Compound, Symmetry, Functional, Result
CdIn2SiAs4, I-42m, TASK, theoretical band-gap energy 1.2 eV
NiAs-type IrSn, -, DFT-r2SCAN, rms displacement of Ir along c at 298 K 0.064 Å; u_rms of Ir perpendicular to c at 298 K 0.080 Å; rms displacement of Sn along c at 298 K 0.083 Å; u_rms of Sn perpendicular to c at 298 K 0.076 Å
bilayer with WS2 on top of MoSe2, -, HSE06 with r2SCAN's spin-orbit shift, theoretical bandgap of MoSe2 1.79 eV; theoretical bandgap of WS2 2.04 eV
tetragonal KAlF4 (001)/orthorhombic BiGaO3 (100) stack, -, r2SCAN+rVV10 with HSE06 band edges, hole barrier from KAlF4 into BiGaO3 -2.99 eV; electron barrier from BiGaO3 into KAlF4 3.77 eV